Computed values

CaMg₅As₄ (P-3m1) | PET-OMAD-S (machine-learned potential) | lowest optical phonon at the zone centre (negative if imaginary): 63.15 cm⁻¹ | mean linear thermal expansion coefficient at 300 K: 16.63 10⁻⁶/K | mean Grüneisen parameter at 300 K: 1.462 | heat capacity at constant pressure at 300 K: 237.2 J/(mol K) | entropy at 298.15 K: 322.5 J/(mol K)
gold diantimonide (AuSb2) (Pa-3) | r2SCAN | vibrational entropy (50 K): 23.4 J/(mol K) | vibrational entropy (100 K): 58.2 J/(mol K) | vibrational entropy (200 K): 104.4 J/(mol K) | vibrational entropy (298 K): 133.2 J/(mol K) | vibrational entropy (600 K): 184.8 J/(mol K) | vibrational entropy (1000 K): 222.9 J/(mol K) [measured: standard entropy 119.3 J/(mol K) (298 K)]
Na₃Au₂Sn (Fmm2) | r2SCAN, harmonic, at constant volume | harmonic heat capacity at 298 K by r2SCAN: 145.2 J/(mol K)
HfCo₃B (Pm-3m) | PBEsol+DMFT | electronic heat capacity coefficient γ: 2.340 mJ/(mol K²)
K₄La₃PaS₈ (R-3m) | r2SCAN+rVV10 | energy above hull: 31 meV/atom | cohesive energy: 5.06 eV/atom | states at Fermi level: 0.45 per eV per atom | unenhanced Sommerfeld coefficient: 17.0 mJ/(mol K²) | density: 3.93 g/cm³ | formation energy with spin-orbit coupling: -2.071 eV/atom
Ca3In2O6 (Pmc21) | self-consistent phonons (a learned potential corrected by r2SCAN, on DFT's structure as the potential relaxed it when warm) | temperature from which it is stable by SCPH in a potential corrected to r2SCAN: 0.0 K | anharmonicity σ, without zero-point motion, at 300 K by SCPH in a potential corrected to r2SCAN: 0.21 | static frequency of the softest mode that doubles the cell at 300 K by SCPH in a potential corrected to r2SCAN: 84 cm⁻¹ | static frequency of the lowest optical mode at Γ at 300 K by SCPH in a potential corrected to r2SCAN: 40 cm⁻¹ | lowest static frequency in the superlattice at 300 K by SCPH in a potential corrected to r2SCAN: 40 cm⁻¹ | vibrational entropy at 300 K by SCPH in a potential corrected to r2SCAN: 230 J/(mol K)
Mg8Zn2Sn (C2/m) | r2SCAN | energy above hull: 55 meV/atom | cohesive energy: 1.87 eV/atom | states at Fermi level: 0.33 per eV per atom | unenhanced Sommerfeld coefficient: 8.5 mJ/(mol K²) | density: 3.20 g/cm³ | formation energy with spin-orbit coupling: -0.061 eV/atom
ordered MoSi₀.₅Ge₁.₅ (Amm2) | PBEsol+DMFT | electronic heat capacity coefficient γ: 0.756 mJ/(mol K²)
Ta₃Mn₂Rh (P4/mmm) | r2SCAN | energy above hull: 95 meV/atom | cohesive energy: 6.14 eV/atom | states at Fermi level: 0.58 per eV per atom | unenhanced Sommerfeld coefficient: 8.16 mJ/(mol K²) | density: 14.22 g/cm³ | formation energy with spin-orbit coupling: -0.194 eV/atom
ZnRhTe (F-43m), -2.4% biaxial strain in the (110) plane | PBEsol+DMFT | electronic heat capacity coefficient γ: 3.357 mJ/(mol K²)
Ba₇Ga₄As₉ (Pmmn) | r2SCAN+rVV10 | energy above hull: 0.0 meV/atom | cohesive energy: 3.88 eV/atom | states at Fermi level: 0.03 per eV per atom | unenhanced Sommerfeld coefficient: 1.6 mJ/(mol K²) | density: 5.42 g/cm³ [measured: density 5.4 g/cm³ (orthorhombic, single crystal, calculated from X-ray cell)]
MAX-phase Ti₂GaC | r2SCAN | energy above hull: 0.0 meV/atom | cohesive energy: 5.81 eV/atom | states at Fermi level: 0.31 per eV per atom | unenhanced Sommerfeld coefficient: 2.96 mJ/(mol K²) | density: 5.41 g/cm³
CsTl₂CuBr₅ (I4/mcm) | r2SCAN+rVV10 | energy above hull: 21 meV/atom | cohesive energy: 2.92 eV/atom | states at Fermi level: 0.46 per eV per atom | unenhanced Sommerfeld coefficient: 9.81 mJ/(mol K²) | density: 5.86 g/cm³ | formation energy with spin-orbit coupling: -0.986 eV/atom
Ti₃NSe (Cmcm) | r2SCAN | energy above hull: 45 meV/atom | cohesive energy: 5.62 eV/atom | states at Fermi level: 0.71 per eV per atom | unenhanced Sommerfeld coefficient: 8.35 mJ/(mol K²) | density: 5.86 g/cm³
Sr₆Mg₂₃In (Fm-3m) | r2SCAN, quasi-harmonic to first order, at constant pressure, with the electrons' part, if any | heat capacity at constant pressure at 300 K by r2SCAN: 738 J/(mol K)
Ba₂Ag₅GaAl₄ (Amm2) | r2SCAN | energy above hull: 0.0 meV/atom | cohesive energy: 3.29 eV/atom | states at Fermi level: 0.34 per eV per atom | unenhanced Sommerfeld coefficient: 9.6 mJ/(mol K²) | density: 6.21 g/cm³
FeRuP4 (P2/m) | r2SCAN | vibrational entropy (50 K): 2.4 J/(mol K) | vibrational entropy (100 K): 16.2 J/(mol K) | vibrational entropy (200 K): 64.2 J/(mol K) | vibrational entropy (298 K): 108.6 J/(mol K) | vibrational entropy (600 K): 202.2 J/(mol K) | vibrational entropy (1000 K): 276.0 J/(mol K)
Cs₂Ni₃S₄ (Fmmm) | r2SCAN | vibrational entropy (50 K): 45.9 J/(mol K) | vibrational entropy (100 K): 110.7 J/(mol K) | vibrational entropy (200 K): 218.7 J/(mol K) | vibrational entropy (298 K): 296.1 J/(mol K) | vibrational entropy (600 K): 445.5 J/(mol K) | vibrational entropy (1000 K): 558.0 J/(mol K)
La4C2Cl5 (Immm) | r2SCAN+rVV10 | energy above hull: 0.0 meV/atom | cohesive energy: 5.57 eV/atom | states at Fermi level: 0.19 per eV per atom | unenhanced Sommerfeld coefficient: 4.8 mJ/(mol K²) | density: 4.67 g/cm³
MgMn₂Pt₉ (P4/mmm) | r2SCAN | energy above hull: 0.0 meV/atom | cohesive energy: 5.50 eV/atom | states at Fermi level: 0.77 per eV per atom | unenhanced Sommerfeld coefficient: 21.7 mJ/(mol K²) | density: 17.43 g/cm³ | formation energy with spin-orbit coupling: -0.529 eV/atom
CsRb4NaBi2 (P-6m2) | r2SCAN+rVV10 | energy above hull: 68 meV/atom | cohesive energy: 1.74 eV/atom | states at Fermi level: 0.09 per eV per atom | unenhanced Sommerfeld coefficient: 1.68 mJ/(mol K²) | density: 3.93 g/cm³ | formation energy with spin-orbit coupling: -0.446 eV/atom
LaRuGeO (P4/nmm) | r2SCAN+rVV10 | energy above hull: 59 meV/atom | cohesive energy: 6.31 eV/atom | states at Fermi level: 0.41 per eV per atom | unenhanced Sommerfeld coefficient: 3.84 mJ/(mol K²) | density: 7.44 g/cm³
CaAs₂ (P2₁/m) | r2SCAN | vibrational entropy (50 K): 12.0 J/(mol K) | vibrational entropy (100 K): 37.8 J/(mol K) | vibrational entropy (200 K): 79.5 J/(mol K) | vibrational entropy (298 K): 107.1 J/(mol K) | vibrational entropy (600 K): 158.1 J/(mol K) | vibrational entropy (1000 K): 195.9 J/(mol K)
Mn₅Fe₃ (Cmmm) | r2SCAN | energy above hull: 71 meV/atom | cohesive energy: 3.70 eV/atom | states at Fermi level: 0.54 per eV per atom | unenhanced Sommerfeld coefficient: 10.24 mJ/(mol K²) | density: 7.25 g/cm³